Within r2SCAN+rVV10, VSc3Na4Te8 (R-3m) is found to have an energy above the convex hull of 16 meV per atom, an E_coh of 3.87 eV atom⁻¹, an electronic density of states at the Fermi level N(EF) of 0.12 per eV per atom, an unrenormalized Sommerfeld coefficient γ0 of 4.5 mJ/(mol K²), a calculated density of 4.84 g/cm3 and a formation energy with SOC of -1.230 eV atom⁻¹.
Within DFT (r2SCAN), Al2TiO5 (Cmc21) is found to have an isochoric heat capacity CV at T = 50 K of 8.8 J/(mol K), an isochoric heat capacity CV at T = 100 K of 36.8 J/(mol K), an isochoric heat capacity CV at T = 200 K of 96.8 J/(mol K), an isochoric heat capacity CV at T = 298 K of 135.2 J/(mol K), an isochoric heat capacity CV at T = 600 K of 178.4 J/(mol K) and an isochoric heat capacity CV at T = 1000 K of 191.2 J/(mol K). As measured, Al2TiO5 (Cmcm) has a heat capacity of 136.4 J/(mol K) (298 K).
Ag3Au4Ga (Immm) was studied in DFT (r2SCAN), where its energy above the convex hull equals 72 meV per atom, its E_coh equals 3.18 eV atom⁻¹, its electronic density of states at the Fermi level N(EF) equals 0.28 per eV per atom, its unrenormalized Sommerfeld coefficient γ0 equals 5.20 mJ/(mol K²), its calculated density equals 14.15 g/cm3 and its formation energy with SOC equals -0.042 eV atom⁻¹.
Within DFT (r2SCAN), åkermanite-type CuSr2Si2O7 is found to have an isochoric heat capacity CV at T = 50 K of 48 J/(mol K), an isochoric heat capacity CV at T = 100 K of 106 J/(mol K), an isochoric heat capacity CV at T = 200 K of 175 J/(mol K), an isochoric heat capacity CV at T = 298 K of 215 J/(mol K), an isochoric heat capacity CV at T = 600 K of 269 J/(mol K) and an isochoric heat capacity CV at T = 1000 K of 287 J/(mol K).
Within DFT (r2SCAN), chalcopyrite AgAlSe2 (I-42d) is found to have an isochoric heat capacity CV at T = 50 K of 38.0 J/(mol K), an isochoric heat capacity CV at T = 100 K of 63.6 J/(mol K), an isochoric heat capacity CV at T = 200 K of 85.2 J/(mol K), an isochoric heat capacity CV at T = 298 K of 92.4 J/(mol K), an isochoric heat capacity CV at T = 600 K of 97.6 J/(mol K) and an isochoric heat capacity CV at T = 1000 K of 99.2 J/(mol K).
HgZnV6N (I4/mmm) was studied in PBEsol+DMFT, where its coefficient of the T-linear term in the electronic heat capacity equals 23.364 mJ/(mol K²).
PtPdBa4Br2 (P2/m) was studied in r2SCAN+rVV10, where its energy above the convex hull equals 0.0 meV per atom, its E_coh equals 4.16 eV atom⁻¹, its electronic density of states at the Fermi level N(EF) equals 0.63 per eV per atom, its unrenormalized Sommerfeld coefficient γ0 equals 11.92 mJ/(mol K²), its calculated density equals 5.88 g/cm3 and its formation energy with SOC equals -1.334 eV atom⁻¹.
Within PBEsol+DMFT, Ga5FeOs4 (P4/mmm) (-0.8% biaxial strain in the (110) plane) is found to have a coefficient of the T-linear term in the electronic heat capacity of 27.32 mJ/(mol K²).
SnGa2In2 (C2/m) was studied in DFT (r2SCAN), where its energy above the convex hull equals 114 meV per atom, its E_coh equals 2.63 eV atom⁻¹, its electronic density of states at the Fermi level N(EF) equals 0.39 per eV per atom, its unrenormalized Sommerfeld coefficient γ0 equals 4.55 mJ/(mol K²), its calculated density equals 6.82 g/cm3 and its formation energy with SOC equals 0.115 eV atom⁻¹.
La2PdPt (Amm2) was studied in DFT (r2SCAN), where its energy above the convex hull equals 0.0 meV per atom, its E_coh equals 5.48 eV atom⁻¹, its electronic density of states at the Fermi level N(EF) equals 0.73 per eV per atom, its unrenormalized Sommerfeld coefficient γ0 equals 6.88 mJ/(mol K²), its calculated density equals 9.46 g/cm3 and its formation energy with SOC equals -1.048 eV atom⁻¹.
IrTiSi (Pnma) was studied in DFT (PBEsol), where its lowest Γ-point phonon frequency excluding acoustic modes (imaginary reported as negative) equals 95.48 cm^-1, its direction-averaged CLTE at 300 K equals 6.838 ×10⁻⁶ K⁻¹, its thermodynamic Grüneisen parameter γth at 300 K equals 1.771, its constant-pressure heat capacity at 300 K equals 68.07 J/(mol K) and its third-law entropy at 298.15 K equals 80.94 J/(mol K).
the VTa3N4(11-20) surface (P-6m2) (7.2 Å film) was studied in PBEsol+DMFT, where its coefficient of the T-linear term in the electronic heat capacity equals 19.104 mJ/(mol K²).